Computed values

1. Ag2CuAl (space group I-4m2): PET-MAD-S 1.6 (machine-learned potential) volume of the unit cell (8 atoms) 120.6 Å³, volume per atom 15.08 Å³